[PBEsol+DMFT] titanium iron germanide TiFeGe [P6₃/mmc]: electronic specific-heat coefficient γ = 11.064 mJ/(mol K²)
[PBEsol+DMFT] Mg-Ru-In compound Mg₂RuIn [Imm2]: electronic specific-heat coefficient γ = 3.636 mJ/(mol K²)
[PBEsol+DMFT] Ir-Pt-Ni compound Ir₃Pt₂Ni [P-1]: electronic specific-heat coefficient γ = 19.854 mJ/(mol K²)
[PBEsol+DMFT] Rh-Pt-Al compound RhPt₂Al₃ [P4/mmm], (110) surface, t_film = 4.1 Å: electronic specific-heat coefficient γ = 6.996 mJ/(mol K²)
[PBEsol+DMFT] Ni-Co-Ag compound NiCo₆Ag [P4/mmm], at 6 GPa: electronic specific-heat coefficient γ = 200.00 mJ/(mol K²)
[PBEsol+DMFT] V₆C₃N [R3]: electronic specific-heat coefficient γ = 24.20 mJ/(mol K²)
[PBEsol+DMFT] NiPt3S4 [Fmmm]: electronic specific-heat coefficient γ = 6.416 mJ/(mol K²)
[PBEsol+DMFT] Hf2MoSiC4 [P3m1], +1.5% uniaxial strain along [1-100]: electronic specific-heat coefficient γ = 5.576 mJ/(mol K²)